Computed values

monoclinic Cu3AsSe2S2 (No. 5)
functional: B3LYP
unit cell volume: 338.2 Å³
number of atoms in the cell: 16

cubic K8LiV4Mn3H24 (No. 221)
functional: r2SCAN+rVV10
unit cell volume: 475.6 Å³
number of formula units Z: 1
volume per atom: 11.89 Å³

tetragonal BaSrCa2Sb2 (No. 107)
functional: HISS+SOC
unit cell volume: 435.9 Å³
number of formula units Z: 2
volume per atom: 36.33 Å³

Sc4AlInN6 (C2/m)
functional: SevenNet-l3i5 (machine-learned potential)
unit cell volume: 271.0 Å³
number of atoms in the cell: 24